First-principles data

- In2CuO4 (indium copper oxide) (space group No. 139): optB86b-vdW ΔE_f -1.04 eV atom⁻¹
- BaH4O2BrCl (space group No. 8): MS1 ΔE_f -1.51 eV atom⁻¹
- LaCrO3 (lanthanum chromium oxide) (space group No. 62): r²SCAN+U average Bader charge of La 2.14 e, average Bader charge of Cr 1.86 e, average Bader charge of O -1.33 e
- Ag2NiVSe4 (space group P-42m): r²SCAN+rVV10 ΔE_f -0.40 eV atom⁻¹
- CoTi4(PO4)6 (space group No. 148): r²SCAN+U hole effective density of states (Nv) at 300 K 9.1e+19 cm⁻³, energy separation to the next valence band of the same spin 0.11 eV, energy offset to the valence-band maximum of the other spin channel 0.02 eV
- SbN2Te2 (space group C2/m): r²SCAN+rVV10 principal EFG component V_zz at the Sb site 3.91 ×10²¹ V/m², Sb-site field-gradient asymmetry parameter 0.01, magnitude of C_Q(Sb) 51.3 MHz, maximum antimony nuclear quadrupole resonance (NQR) frequency 15.4 MHz, principal EFG component V_zz at the N site -11.5 ×10²¹ V/m², N-site field-gradient asymmetry parameter 0.01
- V-Ru-Ir compound VRuIr2 (space group No. 123): DFT (r2SCAN) bulk resistivity times mean free path along the axis where the product is largest 7.95 ×10⁻¹⁶ Ω m²
- Tl3CeY3Se8 (thallium cerium yttrium selenide) (space group No. 166): r²SCAN+rVV10 computed minimum vertical band gap in the presence of SOC 0.23 eV